Calculated properties

r2SCAN with HSE06's shift gives a-Ge–Te–Se (34 at.% Ge, 44 at.% Te and 22 at.% Se) (remark: a learned potential made the glass) a refractive index at 1550 nm of 3.614.
r2SCAN with HSE06's shift gives a-Ge–As–Se–S (5 at.% Ge, 22 at.% As, 51 at.% Se and 22 at.% S) (remark: a learned potential made the glass) a refractive index at 1550 nm of 2.546.
r2SCAN with HSE06's shift predicts that a-Ge–Sb–Se (25 at.% Ge, 21 at.% Sb and 54 at.% Se) (remark: a learned potential made the glass) has a refractive index at 1550 nm of 3.394.
r2SCAN with HSE06's shift predicts that amorphous Si38Te37Se25 (remark: a learned potential made the glass) has a refractive index at 1550 nm of 2.568.